Simulation summary

* Pd3Sn(110) (Pm-3m) on top of CaSnF6(01-12) (R-3): r²SCAN+rVV10 shortest film–substrate distance 2.47 Å, dipole-induced potential shift at the interface 0.26 eV
* Hf(0001) (P63/mmc) on top of CdS(0001)A (P63mc): r²SCAN+rVV10 shortest film–substrate distance 2.51 Å, dipole-induced potential shift at the interface 0.76 eV
* P63/mmc Er(0001) on R-3m Bi2Te2Se(0001): r²SCAN+rVV10 shortest film–substrate distance 2.92 Å, dipole-induced potential shift at the interface -1.49 eV
* YSb(100) (Fm-3m) on top of CuInTe2(001) (I-42d): r²SCAN+rVV10 shortest film–substrate distance 2.79 Å, dipole-induced potential shift at the interface -1.33 eV
* TmTl(100) (Pm-3m) on top of CuInS2(110) (I-42d): r²SCAN+rVV10 shortest film–substrate distance 2.50 Å, dipole-induced potential shift at the interface -1.28 eV
* ZnSe(100) (F-43m) on top of AlAs(100) (F-43m), fit 2: r²SCAN+rVV10 shortest cross-interface distance d_min 2.39 Å
* Im-3m Mo(100) on Fm-3m BaTe(100): r²SCAN+rVV10 shortest film–substrate distance 2.90 Å, dipole-induced potential shift at the interface 1.03 eV
* Pt(110) (Fm-3m) on top of LiZnN(110) (F-43m): r²SCAN+rVV10 shortest film–substrate distance 2.10 Å, dipole-induced potential shift at the interface 1.90 eV
* NiSb(0001) (P63/mmc) on top of Cu2CdSiSe4(010) (Pmn21): r²SCAN+rVV10 shortest film–substrate distance 2.25 Å, dipole-induced potential shift at the interface 0.14 eV
* Na(110) (Im-3m) on top of KErS2(10-14) (R-3m): r²SCAN+rVV10 shortest film–substrate distance 2.85 Å, dipole-induced potential shift at the interface 0.506 eV
* WN(10-10) (P-6m2) on top of BeSe(110) (F-43m): r²SCAN+rVV10 shortest film–substrate distance 3.29 Å, dipole-induced potential shift at the interface 0.178 eV
* Fd-3m YPt2(100) on Pnma MoO3(100): r²SCAN+rVV10 shortest film–substrate distance 2.16 Å, dipole-induced potential shift at the interface -3.24 eV
* YB2(10-11) (P6/mmm) on top of LaLuO3(100) (Pnma): r²SCAN+rVV10 shortest film–substrate distance 1.48 Å, dipole-induced potential shift at the interface 1.13 eV
* P42/mnm RuO2(101) on Cmc21 BaMgF4(010): r²SCAN+rVV10 shortest film–substrate distance 2.27 Å, dipole-induced potential shift at the interface 0.30 eV
* ZrGeO4(001) (I41/a) on top of GeO2(10-11) (P3121): r²SCAN+rVV10 shortest film–substrate distance 1.83 Å
* Cu2SnTe3(010) (Imm2) on top of AgInS2(101) (I-42d), fit 2: r²SCAN+rVV10 shortest film–substrate distance 2.16 Å, dipole-induced potential shift at the interface -0.796 eV